Within rVV10, triclinic C6H16O14 (No. 2) (-1.5% biaxial strain parallel to (001), zero out-of-plane strain) is found to have a hole mass (harmonic mean over directions) of 1.858 m_e. monoclinic C8H16HgN6S2 (No. 15) was studied in r2SCAN+rVV10, where its energy above hull equals 192 meV/atom, its cohesive energy equals 4.15 eV/atom, its density equals 2.11 g/cm³ and its formation energy with spin-orbit coupling equals -0.073 eV/atom. Within r²SCAN, trigonal LaInTeO6(10-12) surface (No. 163) (O termination above 2 O, from the bulk band edges) is found to have a surface electron affinity of 3.64 eV. chalcopyrite AgGaSe2 (uniaxial strain ε = +2.4% along [110]) was studied in LDA, where its lowest optical phonon at the zone centre (negative if imaginary) equals 12.77 cm⁻¹. Within HSE, the (110) surface of Mg2CdZnS4 (I-42m) (ending in S over 2 Mg, from the bulk band edges) is found to have a surface ionization energy of 6.77 eV. A Co_i center in zinc-blende InAs (No. 216) (growth conditions giving the lowest defect formation energy) was studied in r2SCAN+rVV10 with HSE06 band edges (remark: further charges may be stable), where its formation energy with Fermi level at valence band top (charge +3) equals 1.97 eV, its formation energy with Fermi level at valence band top (charge +2) equals 1.26 eV and its formation energy with Fermi level at valence band top (charge +1) equals 1.31 eV. Within r²SCAN, orthorhombic Nb3VMo8 (No. 71) is found to have a nearest neighbours (Mo–Mo) of 2.69 Å, a nearest neighbours (Nb–Mo) of 2.73 Å and a nearest neighbours (V–Mo) of 2.74 Å. tetragonal AcMoO4 (No. 88) was studied in r2SCAN+U, where its energy above hull equals 15 meV/atom, its density equals 6.97 g/cm³ and its formation energy with spin-orbit coupling equals -2.848 eV/atom. CrFeRh (I4mm) was studied in r²SCAN, where its field gradient Vzz (Cr) equals -0.26 ×10²¹ V/m², its field gradient's asymmetry (Cr) equals 0.00, its quadrupole coupling size (Cr) equals 0.931 MHz, its highest NQR line (Cr) equals 0.465 MHz, its field gradient Vzz (Fe) equals 1.04 ×10²¹ V/m² and its field gradient's asymmetry (Fe) equals 0.00. Within r²SCAN, rhombohedral Na3In3HfS8 (No. 166) is found to have a quadrupole coupling size (In) of 37.0 MHz, a highest NQR line (In) of 6.17 MHz, a field gradient Vzz (Hf) of 2.18 ×10²¹ V/m², a field gradient's asymmetry (Hf) of 0.00, a quadrupole coupling size (Hf) of 177 MHz and a highest NQR line (Hf) of 38.0 MHz. Within r2SCAN with spin–orbit coupling, conduction-band electrons in monoclinic NaY(PO4)F (No. 12) is found to have a highest power factor over relaxation time (300 K) of 3.0 ×10¹⁰ W/(m K² s), a highest power factor over relaxation time (600 K) of 8.5 ×10¹⁰ W/(m K² s) and a highest power factor over relaxation time (900 K) of 14 ×10¹⁰ W/(m K² s). Within r2SCAN+rVV10, ScPt3(110) [Pm-3m]/CdO(100) [Fm-3m] is found to have a shortest distance across of 2.01 Å and an interface dipole of -0.02 eV. SrCaSiO4 (P21/m) was studied in r2SCAN shifted to the HSE06 gap, where its refractive index at 589 nm (along b) equals 1.69, its refractive index at 589 nm (at 39° from a) equals 1.71 and its refractive index at 589 nm (at 21° from c) equals 1.73. Within HSE, monoclinic HfPdSi(010) surface (No. 11) (7.8 Å thick) is found to have a work function of 4.44 eV. chalcopyrite ZnGeSb2 was studied in r2SCAN+rVV10, where its field gradient Vzz (Zn) equals 0.25 ×10²¹ V/m², its field gradient's asymmetry (Zn) equals 0.00, its quadrupole coupling size (Zn) equals 0.750 MHz, its highest NQR line (Zn) equals 0.225 MHz, its field gradient Vzz (Ge) equals 0.41 ×10²¹ V/m² and its field gradient's asymmetry (Ge) equals 0.00. amorphous Hf21.7Sr10.8Al2.6Zr2.2O62.6 was studied in r2SCAN+rVV10 (remark: a learned potential made the glass), where its mean Born charge (Al) equals 2.76 e, its mean Born charge (Hf) equals 4.65 e, its mean Born charge (O) equals -2.34 e, its mean Born charge (Sr) equals 2.56 e and its mean Born charge (Zr) equals 4.82 e.